PBE+U gives BCo₃O₅ (P2/m) a unit cell volume (18 atoms) of 170.5 Å³. DFT-r2SCAN gives B₂K₂O₆Pb (R-3m) a cell volume (hexagonal axes, 33 atoms) of 435.9 Å³ and a volume per atom of 13.21 Å³. DFT (LDA) predicts that CsCl-type AgSc has a volume of the conventional unit cell (2 atoms) of 37.12 Å³. SevenNet-l3i5 (machine-learned potential) gives SnPb₃ intermetallic (Cm) a conventional cell volume of 340.5 Å³ and a number of atoms in the cell of 8.